Calculated properties

Calculations on ScPtSi [Pnma, #62] with r2SCAN yield a cell volume (12 atoms) of 198.8 Å³. With TM, we obtain for CaZnOTe [P63mc] a cell volume (8 atoms) of 167.9 Å³. Calculations on PbBi4Mg2Ti3O15 [R3c, #161] with HSE06 yield a cell volume (hexagonal axes, Z = 6) of 1893 Å³. With WC, we obtain for Li6CoMnN4 [I222, #23] (remark: doubtful) a cell volume of 211.8 Å³ and a number of atoms in the cell of 24. Calculations on RuIrSi4 [R-3m, #166] with PET-OMat-S (machine-learned potential) yield a cell volume (hexagonal axes) of 279.7 Å³ and a number of atoms in the cell of 18. Calculations on Al [Fm-3m] with EAM (force field) yield a cell volume of 66.44 Å³ and a number of atoms in the cell of 4. Calculations on wurtzite GaN [P6_3mc, #186] with LDA yield a cell volume of 44.20 Å³ and a number of atoms in the cell of 4. Calculations on Mo2PtNi [P4/mmm, #123] with LDA yield a cell volume (Z = 1) of 54.16 Å³. With r2SCAN+rVV10, we obtain for KScS2 [R-3m, #166] a cell volume (hexagonal axes) of 272.2 Å³ and a number of formula units Z of 3. With LDA, we obtain for Ca4BiSe2I [I4/mmm] a cell volume (Z = 2) of 452.2 Å³. Calculations on NbW2S4Te2 [Cm, #8] with r2SCAN+D3(BJ) yield a cell volume of 374.7 Å³ and a number of formula units Z of 2. Calculations on V2GaN [R-3m] with HSE06 yield a cell volume (hexagonal axes, Z = 3) of 139.3 Å³ and a volume per atom of 11.61 Å³. Calculations on Zr2Mo3Ir [P6_3/mmc, #194] with PBEsol yield a cell volume (12 atoms) of 208.5 Å³ and a volume per atom of 17.37 Å³. With r2SCAN, we obtain for InGaIr2S6 [Fdd2, #43] a cell volume of 1538 Å³ and a number of atoms in the cell of 80. With r2SCAN, we obtain for Y4O5 [I4cm, #108] a cell volume of 1205 Å³ and a number of formula units Z of 8. With r2SCAN+rVV10, we obtain for RbAu(OH)4 [C2/m, #12] a cell volume (20 atoms) of 229.6 Å³. Calculations on AlPO4 [P6422] with r2SCAN yield a cell volume (18 atoms) of 255.1 Å³ and a volume per atom of 14.17 Å³. Calculations on Tl4(CO3)ICl [Pmm2, #25] with r2SCAN+rVV10 yield a cell volume (10 atoms) of 242.2 Å³. With PBE+U, we obtain for Ba2RuMnO6 [C2/m, #12] a cell volume (Z = 6) of 832.8 Å³ and a volume per atom of 13.88 Å³. Calculations on AgRhSe2 [R-3m, #166] with PBEsol yield a cell volume (hexagonal axes) of 224.5 Å³ and a number of atoms in the cell of 12. With r2SCAN, we obtain for SrRhSn3 [I4mm] a cell volume (Z = 2) of 256.6 Å³. Calculations on ZrPt2Zn [Fm-3m, #225] with optB88-vdW yield a cell volume (16 atoms) of 271.0 Å³. With r2SCAN+SOC, we obtain for SrPb5S6 [C2/m, #12] a cell volume of 642.4 Å³ and a number of formula units Z of 2. With PET-OMat-S (machine-learned potential), we obtain for CuPd2AuSn2 [P-3m1] a cell volume of 105.8 Å³, a number of formula units Z of 1 and a volume per atom of 17.63 Å³. Calculations on Y2Ga2Ti2N [I4/mmm, #139] with r2SCAN yield a cell volume (14 atoms) of 310.2 Å³ and a volume per atom of 22.16 Å³. With r2SCAN+rVV10, we obtain for CuPdTe4 [P2/m] a cell volume of 157.8 Å³ and a number of formula units Z of 1. Calculations on Co2TaNb5S12 [P321] with PET-OMat-S (machine-learned potential) yield a cell volume of 341.2 Å³ and a number of atoms in the cell of 20. Calculations on Ba2AlPaO6 [Fm-3m, #225] with r2SCAN yield a cell volume of 566.4 Å³ and a number of formula units Z of 4. Calculations on Ga3AlPAs3 [R3m] with r2SCAN+rVV10 yield a cell volume (hexagonal axes, 24 atoms) of 526.5 Å³ and a volume per atom of 21.94 Å³. With PET-MAD-S 1.6 (machine-learned potential), we obtain for monoclinic Ba2BiTaO6 a cell volume (Z = 2) of 314.8 Å³. With r2SCAN, we obtain for BaPoTeO6 [P-6c2, #188] a cell volume (Z = 2) of 310.5 Å³. Calculations on AgNi2Si [I4/mcm, #140] with PBEsol yield a cell volume of 199.1 Å³ and a number of formula units Z of 4.